Simulation summary

CsNa2Bi (Pmmn), at 6 GPa / PBEsol / theoretical smallest valence-to-conduction band gap at the same k-point: 0.495 eV
ScInW$_{2}$O$_{8}$ (P$\bar{3}$m1) / r2SCAN+U / energy above the ground-state hull: 103 meV atom⁻¹ / density ρ: 5.05 g/cm^3
NdRh2P2 (P4/nmm), neutral Rh vacancy, site 2a at 0.75 0.25 0, Rh-rich / r2SCAN / unrelaxed defect formation energy: 1.86 eV / change in total magnetic moment excluding 4f moments: 0.0 Bohr magnetons
Mg4InGaP2N8 (Pm) / HSE06 / theoretical electronic band gap: 3.63 eV
Y3Ag2Al7 (R-3m) / r2SCAN / ħω_p (intraband, unscreened): 3.66 eV / minimum unscreened plasma energy over polarizations: 3.42 eV / lowest plasmon energy ħω_pl: 13.91 eV / solar absorptivity of the opaque material: 42 % / fraction of daylight transmitted by a 10-nm-thick film: 15 % / hyperbolic bandwidth: 0.00 eV
YRhIrGa$_{2}$ (I$\bar{4}$m2) / r2SCAN / ρ × λ (worst axis): 17.4 ×10⁻¹⁶ Ω m²
Ba$_{2}$LaInS$_{5}$ (Cmc2$_{1}$) / r2SCAN+rVV10 / lanthanum electric field gradient (V$_{zz}$): -4.67 ×10²¹ V/m² / asymmetry parameter η of the La EFG tensor: 0.84 / La quadrupolar coupling magnitude: 23.3 MHz / highest ν$_{NQR}$(La): 4.61 MHz / indium electric field gradient (V$_{zz}$): 11.5 ×10²¹ V/m² / asymmetry parameter η of the In EFG tensor: 0.74
Co2Ta2O7 (C2/m) / r2SCAN+U / largest sphere-integrated spin magnetisation: 2.59 Bohr magnetons
BaAgSb (P63/mmc), interstitial Sb, in the growth that favours it most / r2SCAN+rVV10 with HSE06 band edges (remark: further charges may be stable) / formation energy (E$_{F}$ = E$_{g}$/2): 1.40 eV
Ru(0001) on BaO(001) (rock salt structure) / r2SCAN+rVV10 (remark: this method failed a lab check: a work of adhesion's change between two substrates) / work of separation W$_{sep}$: 0.95 J/m^2 / interfacial work of adhesion (bounded above by 2γ of the metal): 0.95 J/m^2 / wetting angle θ: 135 degrees
hafnium dioxide (Pca2$_{1}$), F$_{O}$ / HSE06 / total magnetic moment in charge state +1: 0 Bohr magnetons / total magnetic moment in charge state -1: 0 Bohr magnetons
ScHfWO6 (P42nm) / HSE06 / theoretical electronic band gap: 1.91 eV
W$_{2}$CoB$_{2}$ (Immm) / PBEsol+SOC / plasma frequency along the a axis: 4.0 eV / plasma frequency along the b axis: 4.6 eV / Drude plasma energy ħω_p in the c direction: 3.6 eV
MnAuSi$_{2}$ (P4/mmm) / r2SCAN / density ρ: 9.15 g/cm^3 / energy relative to competing phases: 83 meV atom⁻¹ / cohesive energy (E$_{coh}$): 4.12 eV per atom / N(E$_{F}$): 0.32 per eV per atom
Nb$_{4}$O$_{5}$ (P4$_{2}$/nmc) / r2SCAN / density ρ: 7.02 g/cm^3 / energy relative to competing phases: 14 meV atom⁻¹ / cohesive energy (E$_{coh}$): 6.85 eV per atom
Ti$_{4}$CdAu (Pmmn) / LDA (remark: doubtful: it includes the strain energy of another functional's geometry) / enthalpy of formation: -0.22 eV per atom
NdNiSi$_{2}$ (Cmcm) / r2SCAN / reflectivity at 450 nm: 46 % / reflectivity at 550 nm: 48 % / reflectivity at 633 nm: 50 % / reflectivity at 650 nm: 50 %
Y5Fe2B6 (R-3m) / r2SCAN (remark: metallic, and in good metals electrons carry most of the heat) / B/G: 1.22 / longitudinal wave speed c$_{L}$: 5.84 km s⁻¹ / transverse speed of sound: 3.66 km s⁻¹ / Debye velocity: 4.03 km s⁻¹ / Debye temperature (Θ$_{D}$): 481 K / κ$_{min}$: 1.2 W/m·K
CoPtTe$_{4}$ (P2/m) / r2SCAN+rVV10 / energy cost of exfoliation per unit area (ΔE$_{exf}$): 37.3 meV Å⁻² / exfoliation energy: 165 meV atom⁻¹ / Fermi-level DOS of the isolated layer: 0.31 per eV per atom / monolayer WF: 5.10 eV / out-of-plane distance between a layer's outermost nuclei: 2.94 Å
ordered Mg$_{0.5}$Zn$_{0.5}$O (P3m1) / r2SCAN (remark: signs depend on the cell's orientation) / piezoelectric strain constant d15: 9.4 pC/N / piezoelectric strain constant d22: -0.2 pC/N / piezoelectric strain constant d31: 7.1 pC/N / piezoelectric strain constant d33: -16.4 pC/N
strontium zinc oxysulfide (R3m) / rev-vdW-DF2 / net spin moment: 0.00 μ_B/atom
Bi2TeO6 (Cmce) / r2SCAN+rVV10 / mean atomic volume: 13.2 A^3/atom
CeZnPN (R$\bar{3}$m) / r2SCAN / B/G: 1.86 / longitudinal wave speed c$_{L}$: 5.46 km s⁻¹ / transverse speed of sound: 3.06 km s⁻¹ / Debye velocity: 3.40 km s⁻¹ / Debye temperature (Θ$_{D}$): 392 K / κ$_{min}$: 0.97 W/m·K
Sr3BiN (Pm-3m), Bi vacancy / r2SCAN+rVV10 with HSE06 band edges (remark: further charges may be stable) / ZPL energy for electron capture by the +2 charge state: 0.74 eV / structural relaxation energy after a defect of charge +2 captures an electron: 0.29 eV / average phonon energy for electron capture in charge state +2: 29 meV / Huang–Rhys factor (lower bound) for electron capture in the +2 charge state: 10.1 / classical barrier for nonradiative electron capture in the +2 charge state: 0.18 eV / photoluminescence peak energy for radiative recombination of a conduction-band electron with the defect in charge state +2: 0.45 eV
KNa$_{3}$WO$_{5}$ (C2/m) / r2SCAN / electron mass 6° off the a-axis: 2.3 m_0 / electron effective mass along a direction 6° from the reciprocal axis c*: 15 m_0 / electron mass parallel to the b-axis: 24 m_0
Mg$_{3}$Au$_{4}$Al$_{4}$ (Immm) / r2SCAN / ε$_{2}$^inter(0.5 eV): 86 / ε$_{2}$^inter(0.75 eV): 64 / ε$_{2}$^inter(1 eV): 54 / ε$_{2}$^inter(1.25 eV): 41 / ε$_{2}$^inter(1.5 eV): 27 / ε$_{2}$^inter(2 eV): 17
Mn$_{3}$Sc$_{3}$S$_{8}$ (C2/m) / r2SCAN / critical temperature for antiferromagnetic order: 122 K / mean-field critical temperature: 201 K / Curie–Weiss temperature: -16 K / magnon energy bandwidth: 54 meV / spin-wave velocity v$_{sw}$ (maximum): 5.7 km s⁻¹ / minimum spin-wave velocity: 3.7 km s⁻¹
AsSeI (P2$_{1}$/c) / r2SCAN+SOC / intrinsic electrical conductivity divided by the relaxation time at 900 K: 0.00071 ×10¹⁸ per Ω m s
a-(SiO$_{2}$)$_{0.684}$(ZrO$_{2}$)$_{0.246}$(B$_{2}$O$_{3}$)$_{0.07}$ / r2SCAN+rVV10 (remark: a learned potential made the glass) / density ρ: 2.922 g/cm^3 / E: 69.545 GPa / mean cationic coordination number ⟨CN⟩: 4.221 / bond length (mean): 1.728 Å / formation energy relative to the pure elements: -3.043 eV per atom
CuMnHfS$_{4}$ (Imma) / r2SCAN (remark: the magnetic order is undecided) / net spin moment: 0.00 μ_B/atom
amorphous Si55Al36Zr9 oxide / r2SCAN+rVV10 (remark: a learned potential made the glass; this method failed its lab check; its conductivities tend to be low) / κ$_{AF}$ at 100 K: 0.427 W/m·K / κ$_{AF}$ at 150 K: 0.597 W/m·K / κ$_{AF}$ at 200 K: 0.717 W/m·K / κ$_{AF}$ at 250 K: 0.806 W/m·K / κ$_{AF}$ at 400 K: 0.963 W/m·K / κ$_{AF}$ at 500 K: 1.02 W/m·K
La2AgAlS5 (Cmc21) / r2SCAN+SOC / spin splitting of the valence band: 0.00 meV / energy separation of the spin-split conduction bands: 0.00 meV